Simulation summary

Cs4OF2 (Cmmm, no. 65) / r²SCAN+rVV10 / conventional cell volume (14 atoms) 415.0 Å³
Ag8InSn3 (Imm2, no. 44) / DFT-r2SCAN / conventional cell volume 468.7 Å³ / number of atoms in the cell 24 / volume per atom 19.53 Å³